Q: What does r2SCAN give for rhombohedral Sc7C2O6 in R-3m?
A: The net magnetization is 0.0 μB/atom.

Task: estimate the r2SCAN result for trigonal ZrSi2O6 in P-31m.
Answer: net magnetization 0.0 μB/atom

Q: What does revTPSS give for CsCl-type TaW?
A: The net magnetization is 0.0 μB/atom.

Q: What does r2SCAN give for orthorhombic lutetium tungstate?
A: The net magnetization is 0.0 μB/atom.

Task: estimate the r2SCAN result for monoclinic NaCrSnS4 in Pm.
Answer: net magnetization 0.0 μB/atom

Task: estimate the r2SCAN+rVV10 result for RbCe2AgSe4 in Cmcm.
Answer: net magnetization 0.0 μB/atom

In experiments on Mn3Ge (D0_22, I4/mmm), the saturation moment per atom is 0.23 μB (298 K, composition Mn3.4Ge).
Q: What does revPBE+D3 give for D019 Mn3Ge (remark: in its own antiferromagnetic order)?
A: The net magnetization is 0.0 μB/atom.

Task: estimate the OFR2 result for tetragonal Ca3Fe2O5Br2 in I4/mmm.
Answer: net magnetization 0.7 μB/atom